DFT results

DFT (PBEsol) run on Ba4HfZrO8 [Cmmm] finished: cell volume (28 atoms) = 464.7 Å³
DFT (PBEsol) run on Rb2AgSb [Cmcm] finished: unit cell volume = 585.5 Å³, number of formula units Z = 4